Simulation summary

Formula	Space group	Theory	Result
monoclinic Rb3NaCe2Te6	#12	r2SCAN+rVV10	nearest neighbours (Ce–Te) 3.09 Å; nearest neighbours (Na–Te) 3.25 Å; nearest neighbours (Rb–Te) 3.56 Å
Na2BeO2	Ibam	HSE06	calculated least direct gap 5.75 eV